{"formula": "Mg4AlSn", "sg": "P4/mmm", "xc": "DFT-r2SCAN", "hull distance [meV/atom]": 89, "atomisation energy per atom [eV/atom]": 2.33, "density of states at the Fermi level [per eV per atom]": 0.33, "bare Sommerfeld coefficient [mJ/(mol K²)]": 4.68, "density ρ [g/cm3]": 2.68, "formation energy with SOC [eV/atom]": -0.049}
{"formula": "Sc2Pt2Si3", "sg": "Cmcm", "xc": "DFT-r2SCAN", "hull distance [meV/atom]": 74, "atomisation energy per atom [eV/atom]": 5.79, "density of states at the Fermi level [per eV per atom]": 0.37, "bare Sommerfeld coefficient [mJ/(mol K²)]": 6.16, "density ρ [g/cm3]": 8.16, "formation energy with SOC [eV/atom]": -1.005}
{"formula": "Ti2PtS2Se4", "sg": "P3m1", "xc": "PBEsol+DMFT", "Sommerfeld coefficient γ [mJ/(mol K²)]": 3.951}
{"formula": "Mg4RhAu2", "sg": "R-3m", "xc": "DFT-r2SCAN", "hull distance [meV/atom]": 5, "atomisation energy per atom [eV/atom]": 3.28, "density of states at the Fermi level [per eV per atom]": 0.38, "bare Sommerfeld coefficient [mJ/(mol K²)]": 6.23, "density ρ [g/cm3]": 7.73, "formation energy with SOC [eV/atom]": -0.567}
{"formula": "Pd9Bi2Sb", "sg": "P4/mmm", "xc": "DFT-r2SCAN", "hull distance [meV/atom]": 46, "atomisation energy per atom [eV/atom]": 3.92, "density of states at the Fermi level [per eV per atom]": 0.94, "bare Sommerfeld coefficient [mJ/(mol K²)]": 26.5, "density ρ [g/cm3]": 12.23, "formation energy with SOC [eV/atom]": -0.221}
{"formula": "AlB2-type NbB2", "sg": "P6/mmm", "xc": "PBEsol+DMFT", "Sommerfeld coefficient γ [mJ/(mol K²)]": 2.709, "measured": "Sommerfeld coefficient = 2.331 mJ/(mol K²)"}
{"formula": "Y3Cu8MgO16", "sg": "P1", "case": "element: Mg", "xc": "harmonic phonons (r²SCAN+U, with PBEsol+U's Born charges)", "first phononic bandgap edge ratio f_upper/f_lower from r2SCAN+U (1 when there is no gap)": 1, "vibrational zero-point energy at the r2SCAN+U level [meV/atom]": 66.5, "S_vib (298 K, r2SCAN+U) [J/(mol K)]": 515, "harmonic isochoric heat capacity at 298 K from r2SCAN with a Hubbard U correction [J/(mol K)]": 535, "Mg-projected mean phonon frequency from r2SCAN+U [1/cm]": 204, "mean force constant of the magnesium sublattice at the r²SCAN+U level [N/m]": 65}
{"formula": "CdPbAs2", "sg": "P-4m2", "xc": "PET-OMAD-S (machine-learned potential)", "minimum optical phonon frequency ω_min at the Γ point (imaginary modes negative) [1/cm]": 35.62, "average linear thermal expansion coefficient at 300 K [10⁻⁶/K]": 6.515, "Gruneisen gamma at 300 K": 0.676, "isobaric heat capacity at 300 K [J/(mol K)]": 96.64, "entropy at 298.15 K [J/(mol K)]": 176.08}